DFT results

PET-OMat-S (machine-learned potential) gives MnFe2Ni (space group No. 166) a single-crystal elastic constant C44 of 80.99 GPa, a Poisson's ratio from the Hill-averaged bulk and shear moduli of 0.108, a polycrystalline longitudinal sound velocity of 4.829 km s⁻¹, a v_t (polycrystal) of 3.202 km s⁻¹ and a θ_D from elastic constants of 470.3 K. r²SCAN+rVV10 gives Cu3Au(111) on top of CuNbO3(021) a smallest cross-interface atomic separation of 1.96 angstrom and an interface dipole barrier of 0.12 eV. r²SCAN-L gives Ti2ZrRuN4 (space group No. 187) a N(E) within ~0.2 eV of E_F of 0.750 states/eV per atom. r²SCAN+rVV10 shifted to the HSE06 gap gives TaSe2 (space group Fmm2) a refractive index along the a axis at 589 nm of 3.20, a refractive index at 589 nm for light polarized along b of 2.65 and a refractive index along the c axis at 589 nm of 2.71.